Task: estimate the r2SCAN+U result for monoclinic CuPb2Cs3F9 (space group C2/m).
Answer: copper 3d occupation number per atom 9.1, centre of gravity of the occupied Cu 3d states with respect to the top of the valence band -3.15 eV, fluorine 2p occupation number per atom 5.7 and centre of gravity of the occupied F 2p states with respect to the top of the valence band -3.00 eV

Q: What does DFT (r2SCAN) give for monoclinic GdNaAs2O7 (space group C2)?
A: The convex hull distance ΔE_hull is 27 meV atom⁻¹, the E_coh is 4.91 eV atom⁻¹ and the density is 4.52 g/cm³.

Task: estimate the r2SCAN+U result for triclinic Na5Mn2C2O14P2 (space group P-1).
Answer: atomic volume 12.1 Å3/atom

Task: estimate the r2SCAN+rVV10 shifted to the HSE06 gap result for triclinic C13H20BrNO2 (space group P-1).
Answer: direct optical absorption onset E_onset at 1 μm⁻¹ 4.12 eV, theoretical onset–gap separation (E_onset − E_gap) 0.17 eV, direct optical absorption onset E_onset at 10 μm⁻¹ 4.41 eV, direct optical absorption coefficient α at λ = 589 nm 0.00 per μm and limiting efficiency of a 0.5-micrometre-thick solar cell based on the direct absorption spectrum 0.0 %

Q: What does r2SCAN+rVV10 give for the In–Te antisite pair in rhombohedral In3Te4 (space group R-3m) (charge: 0)?
A: The antisite pair formation energy (nearby sites) is 1.77 eV.

Task: estimate the r2SCAN+rVV10 result for rhombohedral ScZnTe (space group R-3m).
Answer: L* value 65, a* coordinate in CIELAB color space 1, colour coordinate b* -3 and C*_ab 3

Task: estimate the HSEsol result for LaAlN2 (space group P3121).
Answer: theoretical bandgap 3.60 eV

Task: estimate the DFT (r2SCAN) result for hexagonal CrYC2 (space group P6_3/mmc).
Answer: resistivity × MFP, worst axis 30.4 ×10⁻¹⁶ Ω m²